Calculated properties

At the r2SCAN with spin–orbit coupling level, lead selenide (PbSe) (P63mc) (remark: The undoped crystal's own electrons and holes change the coefficient by 10 μV/K or more up to 10¹⁸ per cm³ at 300 K, up to 10¹⁹ at 600 K and up to 10²⁰ at 900 K, and the second set's often at heavier doping and lower temperature too. Those values, of which some even have their sign reversed, hang on the gap, and on giving electrons and holes the same relaxation time. r2SCAN usually makes a gap too narrow. HSE06 gives these bands a gap of 0.11 eV) shows an undoped Seebeck coefficient at 300 K in the density-of-states scattering model of 129 uV/K, an undoped Seebeck coefficient at 600 K in the density-of-states scattering model of 52 uV/K and an undoped Seebeck coefficient at 900 K in the density-of-states scattering model of 23 uV/K.